Task: estimate the anisotropic Eliashberg theory in r²SCAN result for LiC$_5$ in Cmmm (spin-orbit: if heavy).
Answer: anisotropic Eliashberg T$_c$ (r2SCAN, with any spin-orbit correction) 2.0 K

Q: What does anisotropic Eliashberg theory in r²SCAN give for YSc$_2$ZrTiN$_5$ in R3m (spin-orbit: if heavy)?
A: The anisotropic Eliashberg T$_c$ (r2SCAN, with any spin-orbit correction) is 2.6 K.